First-principles data

[PET-OMat-S (machine-learned potential)] Pb2Si4C3Ge3 [Cm]: unit cell volume = 463.4 Å³, number of atoms in the cell = 24
[PET-OMat-S (machine-learned potential)] tetragonal Sr₂MgPd₄Sb₃ [No. 115]: cell volume V (10 atoms) = 233.1 Å³, volume per atom = 23.31 Å³
[r2SCAN+D3(BJ)-ATM] tetragonal Cd₂SiTe₄ [No. 121]: cell volume = 478.1 Å³, number of atoms in the cell = 14
[r2SCAN-L] ZnNbCu4 [F-43m]: volume of the conventional unit cell (24 atoms) = 317.8 Å³
[PBEsol] Al3BAsP3 [Cm]: unit cell volume (16 atoms) = 298.6 Å³
[HSE06] La2TaNbSe8 [C2]: cell volume (24 atoms) = 640.4 Å³
[HSE06+D3] SbOF [Pca21]: unit cell volume (Z = 4) = 188.4 Å³
[r2SCAN] monoclinic Sr₈PtSi₂O₁₄ [No. 5]: cell volume V = 729.5 Å³, number of formula units Z = 2, volume per atom = 14.59 Å³
[r2SCAN+D4] CsBaN3O6 [R3]: cell volume V (hexagonal axes, Z = 3) = 614.0 Å³
[SevenNet-0+D3(BJ) (machine-learned potential)] lithium niobate-type MgTiO₃: cell volume (hexagonal axes, Z = 6) = 308.7 Å³
[PBE+D3(BJ)] cubic Te [No. 221]: cell volume V (1 atom) = 31.82 Å³
[PBE] rhombohedral Cd₅Se₂Te₃ [No. 160]: unit-cell volume (hexagonal axes, 30 atoms) = 1011 Å³, volume per atom = 33.71 Å³
[r2SCAN] monoclinic Ba₄MgZn₃Al₂ [No. 8]: cell volume (20 atoms) = 625.5 Å³
[r2SCAN] K2UOS3 [Pnma]: cell volume V (Z = 4) = 730.5 Å³
[r2SCAN] hexagonal YPt₂Al [No. 194]: volume of the conventional unit cell = 149.0 Å³, number of formula units Z = 2, volume per atom = 18.63 Å³
[PBE] orthorhombic Sr₃SnHf₂O₉ [No. 65]: unit cell volume = 422.4 Å³, number of atoms in the cell = 30, volume per atom = 14.08 Å³
[r2SCAN] hexagonal TiHf₈ [No. 191]: volume of the unit cell (9 atoms) = 193.3 Å³, volume per atom = 21.48 Å³
[r2SCAN] monoclinic Ca₅Ru₂N₆ [No. 15]: cell volume V = 788.8 Å³, number of formula units Z = 4
[r2SCAN] V4Mn5Al [P4/m]: cell volume V (Z = 1) = 134.5 Å³
[r2SCAN] rhombohedral Co₂Be₉B [No. 160]: volume of the conventional unit cell (hexagonal axes, Z = 3) = 274.3 Å³
[PBEsol] trigonal Sr₂MgS₃ [No. 164]: conventional cell volume = 140.1 Å³, number of formula units Z = 1
[r2SCAN+rVV10] monoclinic Ta₂S₅ [No. 6]: unit-cell volume = 1373 Å³, number of formula units Z = 10
[HSE06] tetragonal UAu₂Si₂ [No. 139]: unit cell volume = 187.8 Å³, number of formula units Z = 2
[r2SCAN] CdSc2O4 [Fd-3m]: volume of the unit cell (Z = 8) = 728.4 Å³, volume per atom = 13.01 Å³